Computed values

crystal & space group & system & measured & theory & remark & total magnetic moment per atom [μ_B/atom] \\
\hline
Ca$_{2}$Ir$_{3}$O$_{8}$ & R$\bar{3}$m & - & - & r²SCAN & the magnetic order is undecided & 0.08 \\
low-temperature phase MnBi & P63/mmc & - & saturation moment per atom 1.98 μB (low-temperature phase) & r²SCAN & - & 1.98 \\
Np2Rh2In & P4/mbm & (100) surface, 3.7 Å film & - & HISS & - & 1.71 \\
Rb$_{2}$TlFeCl$_{6}$ & R$\bar{3}$m & - & - & r2SCAN+U+rVV10 & - & 0.00 \\
PbPdNpSe3 & P21/m & - & - & r2SCAN+rVV10 & - & 0.00 \\
Nb$_{3}$Fe$_{2}$ & P4/mmm & - & - & r²SCAN & - & 0.47 \\
Sr$_{8}$AlRh$_{3}$O$_{16}$ & I$\bar{4}$2m & - & - & r²SCAN & - & 0.00 \\
La3Y3Si4 & Amm2 & - & - & r²SCAN & - & 0.11 \\
PtAg$_{4}$H & R$\bar{3}$m & - & - & r2SCAN+D4 & - & 0.00 \\
Ga$_{17}$As$_{15}$ & I$\bar{4}$3m & - & - & r2SCAN+rVV10 & - & 0.00 \\
Mg$_{2}$VN$_{3}$ & C2/m & - & - & r²SCAN & - & 0.00 \\
Ca$_{2}$MgGe$_{2}$ & P4/mbm & - & - & r²SCAN & - & 0.08 \\
Sr$_{8}$Mg$_{2}$Au & C2/m & - & - & r²SCAN & - & 0.07 \\
Cs3LuHf2Ge3TeO16 & Cm & - & - & r2SCANh & - & 0.00 \\
elpasolite cesium sodium bismuth chloride & - & - & - & r²SCAN & - & 0.00 \\
Tl$_{2}$PuTeSe$_{4}$ & P2/m & - & - & r2SCAN+rVV10 & - & 0.53 \\